First-principles data

1. Mg2ZnMoN4 (I-42m), at 600 K: r2SCAN lattice thermal conductivity (a) 14 W/(m K), lattice thermal conductivity (b) 14 W/(m K), lattice thermal conductivity (c) 9.7 W/(m K)
2. Fe₃Ni₃Rh₂ (Pmmm): r²SCAN with spin–orbit coupling orbital moments (spins along c, Rh) 0.040 μB
3. Co21Ga2B6 (Fm-3m): r2SCAN highest mode slope 4.5 cm-1/GPa, highest mode Gruneisen parameter 1.85, least Gruneisen parameter of modes from 50 cm-1 0.85, bulk modulus 236 GPa
4. Ca2Y2Pt3 (R-3m): r2SCAN states at the Fermi level per eV per atom of its element (Ca 3d) 0.46, states at the Fermi level per eV per atom of its element (Y 4d) 0.86, states at the Fermi level per eV per atom of its element (Pt 5d) 0.12
5. TiAu₃ (Pmmn): revTPSS (remark: doubtful: it includes the strain energy of another functional's geometry) energy of formation -0.4 eV per atom
6. Dy₃BeCrS₇ (P6₃), evaluated at temperature T = 300 K: r2SCAN median speed (heat carriers along the worst direction) 1.7 km/s, median lifetime (heat carriers along the worst direction) 15 ps
7. Mg2FeTeO6 (P1): r²SCAN+U net moment 0.0 μB per atom
8. Y₂Pd₂O₅ (P4₂/m), evaluated at temperature T = 600 K: r2SCAN frequency below which heat is carried (50%) 61 cm-1, frequency below which heat is carried (90%) 202 cm-1
9. Mg2Sn3O8 (C2/m), at 600 K: r2SCAN frequency below which heat is carried in 100 nm grains (50%) 81 cm-1, frequency below which heat is carried in 100 nm grains (90%) 244 cm-1
10. La₃CrWO₆S₃ (P6₃/m): r2SCAN distance to the next valence band of its spin 0.35 eV
11. AuHf₄S₈ (F4̄3m): r2SCAN colour CIELAB (L*) 64, colour CIELAB (a*) -6, colour CIELAB (b*) -8, colour CIELAB (C*) 10
12. Ba₄Au₃Br (Cmmm): r2SCAN shear modulus 12.3 GPa, Young's modulus 32.2 GPa, Poisson ratio 0.30, density 6.70 g/cm³, hydrostatic bulk modulus 27.4 GPa, universal anisotropy index 1.1
13. WMnFeAl (F-43m), +1% biaxial strain in the (001) plane: HSE06 lowest optical phonon at the zone centre (negative if imaginary) 177.0 cm⁻¹
14. Zr2V3Fe (P63/mmc): r2SCAN plasma frequency 2.10 eV, rms Fermi velocity 1.82 ×10⁵ m/s, resistivity times mean free path 21.8 ×10⁻¹⁶ Ω m², lowest plasma frequency 1.97 eV, highest plasma frequency 2.16 eV, resistivity times mean free path along best axis 20.8 ×10⁻¹⁶ Ω m²
15. Ru₂As₂TeSe (P1̄), pressurized to 6 GPa: HSE06 volume 18 Å³ per atom
16. Ho₃Tl₅ (Cmcm): r2SCAN volume 26 Å³ per atom